Computed values

1. Hg2WO4 [C2/c]: r2SCAN bulk over shear modulus 3.37, longitudinal sound speed 3.11 km/s, transverse sound speed 1.43 km/s, mean sound speed 1.61 km/s, Debye temperature 189 K, minimum lattice thermal conductivity 0.52 W/(m K)
2. SrCaAsI [R3m]: r2SCAN + spin-orbit coupling valence spin splitting 0.00 meV, conduction spin splitting 0.00 meV
3. UReC2 [Pnma]: r2SCAN site moments (U) 0.94 μB
4. WPt2Ni [I4/mmm]: HSE06 lowest optical phonon at the zone centre (negative if imaginary) 110.7 cm⁻¹
5. Sr6CaSn3N2 [Cmmm]: r2SCAN interband ε2 (3 eV) 13, interband ε2 (5 eV) 4.7
6. Fd-3m La2Zr2O7(110) on R-3c PrAlO3(10-14): r2SCAN+rVV10 work of separation 0.866 J/m², shortest distance across 2.07 Å, interface dipole -0.718 eV
7. HgSnS [P2_1/m]: HSE06 calculated band gap 0.0 eV
8. BiCdPuO6 [P-31c]: r2SCAN+U net moment 0.0 μB/atom